DFT (r2SCAN) run on CdNp₄O₁₂ [P-1, no. 2] finished: effective mass of holes in a direction inclined at 8° to [111] = 9.6 mₑ, effective mass of holes in a direction inclined at 12° to [11−1] = 15 mₑ, effective mass of holes in a direction inclined at 13° to [1−10] = 37 mₑ
PBEsol+U run on OsCuC5N6O [I4mm] finished: magnetization M = 0.07 μB/atom
r²SCAN+rVV10 run on C₃H₄N₄O₂ [P2₁/c, no. 14] finished: me* = 7.90 mₑ
DFT (r2SCAN) run on Ga₂Al₃PSb₄ [R3m, no. 160], sheared by +1.5% between the [0001] and [11-20] axes (remark: without LO-TO splitting) finished: ω_max(Γ) = 419 cm-1
r²SCAN+rVV10 and r²SCAN run on Ba₄P₃ [Pbam, no. 55] finished: electron Fröhlich parameter αe = 1.87, polaronic binding energy of a conduction electron = 45 meV, e⁻ polaron eff. mass = 1.1 mₑ, Fröhlich coupling constant α for holes = 1.87, binding energy E_pol of a hole polaron = 45 meV, m* (hole polaron) = 1.2 mₑ
DFT (r2SCAN) run on Ba₃Sc(CO₃)F₇ [Cmcm, no. 63] finished: formation energy relative to the convex hull = 0.0 meV atom⁻¹, E_coh = 5.82 eV/atom, mass per unit volume = 4.68 g cm⁻³
DFT (r2SCAN) run on ZnC4N6 [Pnma] finished: r²SCAN energy gap without spin-orbit interaction = 5.15 eV
DFT (r2SCAN) run on AgZn2ScO4 [P-3m1] finished: mass per unit volume = 5.64 g cm⁻³, formation energy with respect to competing phases = 3 meV atom⁻¹, E_coh = 4.71 eV/atom
hybrid DFT (HSE06) run on LaAgIn₂ [R3m, no. 160], fixed SrAgIn₂ cell finished: density of electronic states g(E) within roughly 0.2 eV on either side of the Fermi level = 0.622 states/eV per atom, mean Fermi velocity ⟨vF⟩ = 4.141 10⁵ m/s
r²SCAN+rVV10 run on P63/mmc C(0001) on P42/mnm GeO2(100) finished: shortest nearest-neighbor distance across the interface = 3.17 Å, potential step due to the interface dipole = -1.51 eV
DFT (r2SCAN) run on Co2Rh4Pt3 [C2/m] finished: magnitude of ms(Co) with SOC = 2.26 Bohr magnetons, magnitude of ms(Rh) with SOC = 0.60 Bohr magnetons, magnitude of ms(Pt) with SOC = 0.27 Bohr magnetons, net spin moment with SOC = 7.36 μB per formula unit
DFT (r2SCAN) run on MgBeZn₂Te₄ [R3m, no. 160], (10-10) in-plane biaxial strain of -2.4% finished: total energy per atom referenced to zero strain = 9.562 meV atom⁻¹, average in-plane stress (tensile positive) = -2.297 GPa
DFT (r2SCAN) run on CaCo₄N₄ [I4/m, no. 87] finished: mass per unit volume = 6.16 g cm⁻³, formation energy with respect to competing phases = 138 meV atom⁻¹, E_coh = 4.56 eV/atom, density of states at the Fermi energy = 0.55 per eV per atom
DFT (r2SCAN) run on TaNb2V2N5 [P3m1] finished: density of electronic states g(E) within roughly 0.2 eV on either side of the Fermi level = 0.101 states/eV per atom
DFT (r2SCAN) run on YNi₃Zn₉ [C2/m, no. 12] finished: number of electrons in occupied 4d states per Y atom = 2.8, normalized first moment of the occupied Y 4d projected density of states about EF = -2.46 eV, number of electrons in occupied 3d states per Ni atom = 9.0, normalized first moment of the occupied Ni 3d projected density of states about EF = -1.83 eV, number of electrons in occupied 3d states per Zn atom = 10, normalized first moment of the occupied Zn 3d projected density of states about EF = -7.53 eV
hybrid DFT (HSE06) run on MnTi₄N₅ [I4/m, no. 87] finished: theoretical electronic band gap = 0.00 eV
DFT (r2SCAN) run on PuPdP [P63/mmc] finished: formation energy relative to the convex hull = 0.0 meV atom⁻¹, E_coh = 4.77 eV/atom, mass per unit volume = 10.75 g cm⁻³, formation energy per atom including spin-orbit coupling = -1.157 eV/atom
DFT (r2SCAN) run on Pa₃Co₂₀B₆(1 1 0) surface [Fm-3m, no. 225] finished: surface energy γ = 2.26 J m-2
r²SCAN+rVV10 run on MnGa₃(NO₂)₄(NO₃)₁₆(0 1 1) surface [P1, no. 1] finished: surface energy γ = 0.20 J m-2
DFT (r2SCAN) run on glassy CuIrAlZr (atomic ratio Cu:Ir:Al:Zr = 66:20:8:6) (remark: a learned potential made the glass) finished: mass density ρm = 11.096 g cm⁻³, ΔEf = -0.111 eV/atom
r²SCAN+rVV10 run on Ag₂MgBr₄ [I-42m, no. 121] finished: Vzz(Ag) = -2.10 ×10²¹ V/m², EFG asymmetry parameter η at the Ag site = 0.00, Vzz(Mg) = 0.50 ×10²¹ V/m², EFG asymmetry parameter η at the Mg site = 0.00, modulus of the magnesium nuclear quadrupole coupling e²Qq/h = 2.42 MHz, position of the highest-frequency peak in the magnesium NQR spectrum = 0.726 MHz
DFT (r2SCAN) run on BaSr₃Ni [Pm-3m, no. 221] finished: CIE 1976 lightness = 76, a* (CIELAB colour) = -2, CIELAB yellow-blue coordinate b* = -4, CIELAB chroma C* = 5
DFT (PBEsol) run on UCd2O5 [C2/c], +3% biaxial strain in the (001) plane finished: static k value = 15.6
PET-OMat-S (machine-learned potential) run on Mn₂Au₄Zn₃ [C2/m, no. 12] finished: volume per atom = 16.1 A^3/atom
DFT (LDA) run on InAl₃P₂Sb₂(11-20) surface [R3m, no. 160], 10.5 Å slab finished: surface ionization energy = 5.24 eV
hybrid DFT (HSE06) run on BaBiO(BO3) [Pnma], (001) surface, ending in Ba over 2 O, from the bulk band edges finished: surface ionization energy = 5.55 eV
DD-RSH-CAM run on alpha-aluminium trifluoride, O dopant on a F site finished: PL band width W(300 K) for hole capture by the -1 state = 1.03 eV
DFT (r2SCAN) run on Mg₃NiPd₁₂ [P4/mmm, no. 123] finished: slope of ln(magnetic moment) vs. ln(volume) = 2.14, B = 151 GPa
DFT (r2SCAN) run on Na₃BiO₄(0 2 1) surface [P2/c, no. 13] finished: surface energy γ = 0.76 J m-2
DFT (r2SCAN) run on In2IrO5 [Pc] finished: mass per unit volume = 8.63 g cm⁻³, formation energy with respect to competing phases = 87 meV atom⁻¹, E_coh = 4.69 eV/atom, density of states at the Fermi energy = 0.16 per eV per atom
r²SCAN+rVV10 run on AgGa(IO₃)₄ [P-1, no. 2] finished: second-order elastic constant C44 = 30.3 GPa, second-order elastic constant C55 = 31.3 GPa, second-order elastic constant C66 = 20.0 GPa, second-order elastic constant C14 = -1.5 GPa, second-order elastic constant C15 = -0.9 GPa, second-order elastic constant C16 = -0.1 GPa
r²SCAN with HSE06 band edges run on HoMoB₄ [Pbam, no. 55], missing B atom, 4h position, fractional coordinates 0.21, 0.81, 0.5, optimal growth conditions for forming this defect (remark: further charges may be stable) finished: ΔEf(q = +1) with the Fermi energy at the VBM = 1.98 eV, ΔEf(q = 0) with the Fermi energy at the VBM = 2.25 eV